Calculated properties

C14H12Ag2F6N4S4 (P-1) by r²SCAN+rVV10 => unit cell volume 523.7 Å³, number of atoms in the cell 42, volume per atom 12.47 Å³
zinc-blende CdO by PET-OMAD-S (machine-learned potential) => unit cell volume 129.5 Å³, number of atoms in the cell 8, volume per atom 16.19 Å³
Cd₂SSe (P-4m2) by PET-OMAD-S (machine-learned potential) => unit cell volume 105.5 Å³, number of formula units Z 1
Sr₂Cu₂HfSe₅ (C2/m) by MACE-MPA-0 (machine-learned potential) => unit cell volume 478.1 Å³, number of formula units Z 2
V₂Ni₉Rh (P4/mmm) by DFT-r2SCAN => unit cell volume 132.6 Å³, number of formula units Z 1
HfTa₂Te₆ (C2/m) by r²SCAN+D4 => unit cell volume (Z = 2) 514.3 Å³
Sr₄Hg₅La (P4/mmm) by DFT-r2SCAN => unit cell volume (Z = 1) 308.8 Å³
BaSnTeO₆ (P312) by DFT-r2SCAN => unit cell volume (Z = 1) 143.3 Å³, volume per atom 15.92 Å³